Formula, Symmetry, Theory, Result
Cd4SnSiO8, #10, DFT (PBE), unit cell volume 171.3 Å³; number of atoms in the cell 14; volume per atom 12.23 Å³
URu2Zn, #123, r2SCAN meta-GGA, volume of the unit cell 62.84 Å³; number of atoms in the cell 4
Rb2AgVSe4, #70, r²SCAN+rVV10, unit cell volume (Z = 8) 2724 Å³; volume per atom 42.56 Å³
γ-Cu3Sn, -, MACE-MPA-0 (machine-learned potential), cell volume 232.3 Å³; number of atoms in the cell 16
CoMn2ReO6, #146, r²SCAN+U, "unit cell volume (hexagonal axes, 30 atoms) 332.1 Å³; volume per atom 11.07 Å³"
Cd3ZnTe4, #215, SevenNet-0 (machine-learned potential), volume of the conventional unit cell 276.9 Å³; number of formula units Z 1
C12H12N6O8, #14, r²SCAN+rVV10, unit cell volume 700.0 Å³; number of formula units Z 2
SrCaPdAg, #216, r2SCAN meta-GGA, volume of the conventional unit cell (16 atoms) 406.1 Å³
GaSCl, #11, r²SCAN+D3(BJ), volume of the unit cell 143.2 Å³; number of atoms in the cell 6
CdZn2O3, #36, r2SCAN meta-GGA, unit cell volume (24 atoms) 314.4 Å³; volume per atom 13.10 Å³
CoNi2In3, #123, PET-OMat-S (machine-learned potential), conventional cell volume (6 atoms) 93.06 Å³
Zr2Te, #164, DFT-LDA, volume of the conventional unit cell (3 atoms) 69.62 Å³
La3Ni2Ge2, #71, r2SCAN meta-GGA, unit-cell volume 331.9 Å³; number of atoms in the cell 14
Cs2Mg3N2Se, #191, DFT (PBE), volume of the conventional unit cell (Z = 1) 267.4 Å³
ScAuIn, #189, DFT (PBEsol), volume of the conventional unit cell 179.2 Å³; number of formula units Z 3; volume per atom 19.91 Å³
CaNi3ZnAl, P-6m2, r2SCAN meta-GGA, conventional cell volume (6 atoms) 88.44 Å³
CdPd2Zn, #225, HSE06 hybrid DFT, cell volume 252.1 Å³; number of formula units Z 4; volume per atom 15.76 Å³
NbIn, #221, DFT (PBE), unit cell volume (Z = 1) 39.55 Å³
Zr4SiGe7, #8, r²SCAN+SOC, unit cell volume 433.3 Å³; number of formula units Z 2
beta-CsCl, -, WC, volume of the unit cell (Z = 4) 327.0 Å³; volume per atom 40.88 Å³
CsCl-type MnAu, -, SevenNet-0 (machine-learned potential), unit cell volume (Z = 1) 33.65 Å³
TiIr2Al, #139, HSEsol+SOC, cell volume (8 atoms) 110.8 Å³; volume per atom 13.85 Å³
CuMn2(PO4)2, #2, r²SCAN+U, unit cell volume 153.7 Å³; number of atoms in the cell 13
Cr2SeSBr, #62, r2SCAN meta-GGA, unit-cell volume 478.0 Å³; number of formula units Z 4